First-principles data

## MgGaAlSe$_{4}$ (space group I$\bar{4}$, #82), p-type conduction
HSE06+SOC results
S (600 K, doping 1e+18 cm⁻³): 681 μV K⁻¹
S (600 K, doping 1e+19 cm⁻³): 483 μV K⁻¹
S (600 K, doping 1e+20 cm⁻³): 291 μV K⁻¹
S (600 K, doping 1e+21 cm⁻³): 127 μV K⁻¹

## Cd$_{4}$SSe$_{2}$Te (space group R3m, #160)
DFT (r2SCAN) results
DOS near E$_{F}$ (about ±0.2 eV): 0.135 states/eV per atom

## CaLa$_{2}$N$_{2}$ (space group Immm, #71)
DFT (r2SCAN) results
cell volume per atom: 22 Å3/atom

## LaPt$_{2}$SbAs (space group P4/nmm, #129)
DFT (r2SCAN) results
partial DOS of La 5d states at E$_{F}$ per eV and La atom: 0.31
partial DOS of La 4f states at E$_{F}$ per eV and La atom: 0.083
partial DOS of Pt 5d states at E$_{F}$ per eV and Pt atom: 0.21
partial DOS of Sb 5s states at E$_{F}$ per eV and Sb atom: 0.027
partial DOS of Sb 5p states at E$_{F}$ per eV and Sb atom: 0.26
partial DOS of As 4s states at E$_{F}$ per eV and As atom: 0.022

## CaAgSn$_{2}$Te$_{4}$ (space group P2/m, #10)
r²SCAN+rVV10 results
optical reflectivity R at 450 nm: 48 %
optical reflectivity R at 550 nm: 42 %
optical reflectivity R at 633 nm: 40 %
optical reflectivity R at 650 nm: 40 %

## Sc$_{4}$MgPdAl$_{2}$ (space group R$\bar{3}$m, #166)
DFT (r2SCAN) results
remark: metallic, and in good metals electrons carry most of the heat
bulk/shear modulus ratio: 1.83
longitudinal sound velocity: 6.03 km s⁻¹
S-wave velocity V$_{S}$: 3.39 km s⁻¹
v$_{m}$: 3.77 km s⁻¹
Debye temperature θ$_{D}$: 415 K
glass limit of κ$_{lat}$: 0.97 W/mK

## V6NiGe (space group Pm-3)
DFT (r2SCAN) results
⟨V$_{Bader}$⟩(V): 11.6 Å³
⟨V$_{Bader}$⟩(Ni): 15.8 Å³
⟨V$_{Bader}$⟩(Ge): 18.1 Å³

## YScCu$_{2}$Sn$_{2}$ (space group P3m1, #156)
DFT (r2SCAN) results
partial DOS of Y 4d states at E$_{F}$ per eV and Y atom: 0.25
partial DOS of Sc 3d states at E$_{F}$ per eV and Sc atom: 0.29
partial DOS of Cu 3d states at E$_{F}$ per eV and Cu atom: 0.040
partial DOS of Sn 5s states at E$_{F}$ per eV and Sn atom: 0.003
partial DOS of Sn 5p states at E$_{F}$ per eV and Sn atom: 0.071

## MnRhNiGa (space group F$\bar{4}$3m, #216)
HSE03 results
DOS near E$_{F}$ (about ±0.2 eV): 0.198 states/eV per atom
degree of spin polarisation around E$_{F}$: 55.46 %
largest atomic spin magnetic moment: 4.079 Bohr magnetons

## Ho2SiO4S (space group Pbcm), at 300 K
DFT (r2SCAN) results
lattice thermal conductivity: 3.5 W/mK
isotopically pure lattice thermal conductivity: 3.5 W/mK
lattice thermal conductivity κ$_{L}$ for 100 nm grains: 2.7 W/mK
thermal diffusivity due to phonons: 1.5 mm²/s
volumetric heat capacity at constant volume: 2.26 MJ/(m³ K)
heat-capacity-weighted anharmonic phonon linewidth as a percentage of frequency: 1.9

## BaSrPdO$_{3}$ (space group C2/m, #12), conduction-band electrons
r²SCAN+SOC results
remark: The undoped crystal's own electrons and holes change the coefficient by 10 μV/K or more up to 10¹⁹ per cm³ at 600 K and up to 10¹⁹ at 900 K, and the second set's often at heavier doping and lower temperature too. Those values hang on the gap, and on giving electrons and holes the same relaxation time. r2SCAN usually makes a gap too narrow. HSE06 gives these bands a gap of 2.01 eV
S (600 K, doping 1e+18 cm⁻³): -446 μV K⁻¹
S (600 K, doping 1e+19 cm⁻³): -459 μV K⁻¹
S (600 K, doping 1e+20 cm⁻³): -272 μV K⁻¹
S (600 K, doping 1e+21 cm⁻³): -86 μV K⁻¹

## Mn3ScO6 (space group Ibca)
DFT (r2SCAN) results
shear elastic modulus: 74 GPa
tensile modulus: 195 GPa

## HfNi$_{4}$Si$_{2}$ (space group P4$_{2}$/mnm, #136)
DFT (r2SCAN) results
⟨V$_{Bader}$⟩(Hf): 13.1 Å³
⟨V$_{Bader}$⟩(Ni): 11.9 Å³
⟨V$_{Bader}$⟩(Si): 12.9 Å³

## LiSi2As3 (space group Cc)
hybrid DFT (HSE06) results
calculated minimum vertical gap between the valence and conduction bands: 1.45 eV
calculated band gap including spin-orbit coupling: 1.19 eV

## NaTl(SO$_{4}$)$_{2}$ (space group C2/m, #12)
DFT (r2SCAN) results
main component V$_{zz}$ of the EFG tensor at S: -2.94 ×10²¹ V/m²
EFG asymmetry (S): 0.14
modulus of the sulfur nuclear quadrupole coupling e²Qq/h: 4.94 MHz
max. NQR freq. (S): 2.48 MHz

## C$_{12}$H$_{14}$CuN$_{4}$O$_{5}$ (space group C2, #5)
r²SCAN+rVV10 results
C46: -0.7 GPa